Formula, Space group, Method, Result
orthorhombic Y2CoRu3P4, No. 21, hybrid DFT (HSE06), cell volume 296.8 Å³; number of formula units Z 2
orthorhombic YRhZnSi, No. 47, DFT (r2SCAN), volume of the conventional unit cell 285.3 Å³; number of atoms in the cell 16
monoclinic HfTi2S3Se3, No. 8, rev-vdW-DF2, volume of the conventional unit cell (18 atoms) 382.7 Å³
hexagonal TaCu, No. 187, MACE-MPA-0 (machine-learned potential), unit cell volume 30.46 Å³; number of formula units Z 1